First-principles data

KNdGeS4 in P21 was studied in a switching path (energies and Berry phases in r2SCAN), where its intrinsic coercive electric field Ec equals 7.6 MV/cm.
H2O in I41md was studied in a switching path (energies and Berry phases in r2SCAN+rVV10), where its intrinsic coercive electric field Ec equals 60.6 MV/cm.
Within a switching path (energies and Berry phases in r2SCAN), CsNdNb2O7 in Pmc21 is found to have an intrinsic coercive electric field Ec of 9.3 MV/cm.
Within a switching path (energies and Berry phases in r2SCAN), CaCl2 in Pca21 is found to have an intrinsic coercive electric field Ec of 22.7 MV/cm.